{"compound": "tetragonal Hf₂Ge (101)", "space_group": "I4/mcm, no. 140", "system": "8.2-Å-thick slab", "method": "DFT (r2SCAN)", "surface formation energy [J m-2]": 2.15}
{"compound": "tetragonal Mg₅La₂Y (110)", "space_group": "I4/mmm, no. 139", "system": "10.3-Å-thick slab", "method": "DFT-PBEsol", "surface formation energy [J m-2]": 0.88}
{"compound": "hexagonal ordered Ba₀.₅Sr₀.₅As (11-20)", "space_group": "P-62m, no. 189", "method": "DFT (r2SCAN)", "remark": "may be polar", "surface formation energy [J m-2]": 0.73}
{"compound": "monoclinic SiP (401)", "space_group": "C2/m, no. 12", "method": "DFT (r2SCAN)", "surface formation energy [J m-2]": 0.72}